Computed values

At the r2SCAN+rVV10 shifted to the HSE06 gap level, LiTl3Ce2S6 (C2/m) shows a refractive index extrapolated to infinite wavelength of 2.81, an ion-clamped dielectric constant of 7.87, a refractive index n (λ = 589 nm) of 3.42, a static electronic birefringence of 0.059, a Δn at 589 nm of 0.043 and a direct optical absorption onset E_onset at 1 μm⁻¹ of 1.86 eV.

At the r2SCAN with HSE06 band edges level, the 3C-SiC (001)–NiSi2 interface (remark: this method failed its lab check) shows a φ_Bn of 0.63 eV and a φ_Bp of 1.59 eV. Experimentally, NiSi2 on SiC (6H) has a Schottky barrier for electrons of 0.4 eV (300 K, n-type, I-V).

According to r2SCAN+rVV10, Ba2TeSe (R-3m) (300 K) has a cubic-to-harmonic force ratio in percent at classical thermal displacements of 20, a percentage of the inverse lifetime of heat-carrying phonons due to four-phonon collisions of 16 and a percentage of lattice thermal conductivity from wave-like tunnelling of 1.

At the HSE06 hybrid DFT level, LiNbSeS (P-3m1) shows a calculated band gap of 1.02 eV.

According to r2SCAN meta-GGA, Sc4Au3Ga (R-3m) has a bulk modulus K of 108 GPa.

According to HSE06 hybrid DFT, CuAlF4 (I-4) (remark: doubtful: it relaxed to a cell whose proportions differ from the given one's by over 8%) has a wavenumber of the lowest-lying optical phonon at the Brillouin zone centre (negative if imaginary) of 15.58 cm⁻¹.

At the r2SCAN+rVV10 shifted to the HSE06 gap level, Ba2MnTe2F2 (P-4m2) shows a refractive index extrapolated to infinite wavelength of 2.25, an ion-clamped dielectric constant of 5.05, a refractive index n (λ = 589 nm) of 2.40, a static electronic birefringence of 0.110, a Δn at 589 nm of 0.169 and a constringence of 9.3.

According to r2SCAN meta-GGA, BeGa2SnP4 (P-42m) has a ρ of 4.03 g/cm^3 and an E_coh of 3.69 eV atom⁻¹.

At the r2SCAN meta-GGA level, Au4SnBi (F-43m) shows an orbital-resolved DOS at E_F for Au 5d (eV⁻¹ per Au atom) of 0.056, an orbital-resolved DOS at E_F for Sn 5s (eV⁻¹ per Sn atom) of 0.11, an orbital-resolved DOS at E_F for Sn 5p (eV⁻¹ per Sn atom) of 0.33, an orbital-resolved DOS at E_F for Bi 6s (eV⁻¹ per Bi atom) of 0.024 and an orbital-resolved DOS at E_F for Bi 6p (eV⁻¹ per Bi atom) of 0.55.

At the r2SCAN meta-GGA level, Y3Sc3RhPbSi (P-6) (-3.6% biaxial strain in the (0001) plane) shows a cell volume per atom of 23.3 Å^3/atom.

At the r2SCAN meta-GGA level, La8CoIn2 (C2/m) shows a g(E_F) of 0.91 per eV per atom.

According to r2SCAN meta-GGA, Rb2Zn3O4 (C2/c) has a B/G ratio of 2.06, a longitudinal elastic wave velocity (v_l) of 4.52 km/s, a transverse elastic wave velocity v_t of 2.45 km/s, a v_m of 2.74 km/s, a θ_D of 327 K and an amorphous limit of the lattice thermal conductivity of 0.85 W m⁻¹ K⁻¹.